According to r²SCAN, MgZn2SeO6 (#15) has an E_hull of 79 meV/atom, an atomization energy per atom of 3.94 eV/atom and a mass density of 5.18 g/cc.

According to r²SCAN+rVV10, ordered K0.5Li0.5CeSe2 (#63) has an E_hull of 8 meV/atom, an atomization energy per atom of 4.72 eV/atom and a mass density of 4.66 g/cc.

At the r²SCAN+U+rVV10 level, CsIn2VCl6 (#14) shows an E_hull of 106 meV/atom and a mass density of 3.63 g/cc.

According to r²SCAN+U+rVV10, Na3Li3CoBr8 (#166) has an E_hull of 14 meV/atom and a mass density of 3.67 g/cc.

According to r²SCAN+U+rVV10, TlAgMn2Br6 (#15) has an E_hull of 104 meV/atom, a mass density of 4.72 g/cc and a formation enthalpy with spin-orbit coupling of -0.920 eV/atom.

According to r²SCAN+rVV10, Rb2AgSrCl5 (#36) has an E_hull of 22 meV/atom, an atomization energy per atom of 3.62 eV/atom and a mass density of 3.43 g/cc.

At the r²SCAN+rVV10 level, C8H5F3O2 (#14) shows an E_hull of 226 meV/atom, an atomization energy per atom of 5.18 eV/atom and a mass density of 1.80 g/cc.

At the r²SCAN+rVV10 level, C13H7Cl2N2O2 (#2) shows an E_hull of 460 meV/atom, an atomization energy per atom of 5.16 eV/atom and a mass density of 1.66 g/cc.

At the r²SCAN+U+rVV10 level, Cs2NaMoBr6 (#225) shows an E_hull of 0.0 meV/atom and a mass density of 4.39 g/cc.

At the r²SCAN+rVV10 level, LiPaSnSe4 (#74) shows an E_hull of 42 meV/atom, an atomization energy per atom of 4.42 eV/atom, a mass density of 5.52 g/cc and a formation enthalpy with spin-orbit coupling of -1.174 eV/atom.

At the r²SCAN+rVV10 level, Mg2GeBr6 (#162) shows an E_hull of 10 meV/atom, an atomization energy per atom of 3.16 eV/atom and a mass density of 4.03 g/cc.

According to r²SCAN+rVV10, Cs3HoTm2Se6 (#12) (remark: 4f levels left out) has an E_hull of 1 meV/atom and a mass density of 6.12 g/cc.

According to r²SCAN+rVV10, Fe4Te3Se (Cmm2) has an E_hull of 1 meV/atom, an atomization energy per atom of 3.91 eV/atom, a mass density of 5.91 g/cc and a formation enthalpy with spin-orbit coupling of -0.165 eV/atom.

According to r²SCAN, LiSb3O4I2 (#38) has an E_hull of 62 meV/atom, an atomization energy per atom of 3.55 eV/atom, a mass density of 5.87 g/cc and a formation enthalpy with spin-orbit coupling of -1.228 eV/atom.

According to r²SCAN+U, CuIn2GeO6 (#1) has an E_hull of 66 meV/atom and a mass density of 6.91 g/cc.

At the r²SCAN level, Li2CoAgH6 (#164) shows an E_hull of 60 meV/atom, an atomization energy per atom of 2.68 eV/atom and a mass density of 3.33 g/cc.